Simulation summary

[the study of a defect (r2SCAN, against HSE06's band edges)] In2TiO5 in Pnma, Zn on In's site: ΔHf of the defect at EF = E_VBM + Eg/2 in its most favorable growth limit = 1.46 eV
[the study of a defect (r2SCAN+rVV10, against HSE06's band edges)] SiSeS in P2₁/c, Si-site Fe: ΔHf of the defect at EF = E_VBM + Eg/2 in its most favorable growth limit = 0.84 eV
[the study of a defect (r2SCAN, against HSE06's band edges)] Al₂SiTe in I4̄2d, H in an interstitial position: ΔHf of the defect at EF = E_VBM + Eg/2 in its most favorable growth limit = 1.41 eV